First-principles data

Pb₂ClF₅ (No. 107) was studied in SevenNet-0 (machine-learned potential), where its volume of the conventional unit cell (Z = 2) equals 403.7 Å³.

Within LDA, cubic ZrO2 (Fm-3m) is found to have a volume of the conventional unit cell (12 atoms) of 127.7 Å³ and a volume per atom of 10.64 Å³.